Ti2Sn (space group #139), on the lattice of Hf2Sn; PBEsol+DMFT; Sommerfeld coefficient γ 12.153 mJ/(mol K²)
PdNi5 (space group #189); PBEsol+DMFT; Sommerfeld coefficient γ 164.10 mJ/(mol K²)
Ti3Ge (space group #223); PBEsol+DMFT; Sommerfeld coefficient γ 18.016 mJ/(mol K²)
NbRhBi (space group F-43m); PBEsol+DMFT; Sommerfeld coefficient γ 18.189 mJ/(mol K²)
ZrRu4Zn2Ge (space group #123); PBEsol+DMFT; Sommerfeld coefficient γ 23.408 mJ/(mol K²)
Sc2Co3CuAu3 (space group #8); PBEsol+DMFT; Sommerfeld coefficient γ 68.049 mJ/(mol K²)
Co2Pd2Ni (110) surface (space group #107), 3.7 Å film; PBEsol+DMFT; Sommerfeld coefficient γ 176.75 mJ/(mol K²)
Hf2Ti2P5 (space group #12); PBEsol+DMFT; Sommerfeld coefficient γ 7.029 mJ/(mol K²)
RhCo3Ni2 (space group #6); PBEsol+DMFT; Sommerfeld coefficient γ 117.96 mJ/(mol K²)
InNi3Sn3 (space group #8); PBEsol+DMFT; Sommerfeld coefficient γ 9.037 mJ/(mol K²)
Pd5Ag2Te (space group #107); PBEsol+DMFT; Sommerfeld coefficient γ 6.560 mJ/(mol K²)
CoAuSn6 (space group R-3); PBEsol+DMFT; Sommerfeld coefficient γ 10.448 mJ/(mol K²)
Co3Al (space group Fm-3m); PBEsol+DMFT; Sommerfeld coefficient γ 96.20 mJ/(mol K²)
PtTiGa (space group P63/mmc); PBEsol+DMFT; Sommerfeld coefficient γ 8.757 mJ/(mol K²)
A15 V3Ir; PBEsol+DMFT; Sommerfeld coefficient γ 8.096 mJ/(mol K²)
molybdenum monocarbide (MoC) (space group #216); PBEsol+DMFT; Sommerfeld coefficient γ 3.498 mJ/(mol K²); vs measured: MoC (phase not stated): Sommerfeld coefficient 4.4 mJ/(mol K²) (nearly stoichiometric, composition closest to 1:1)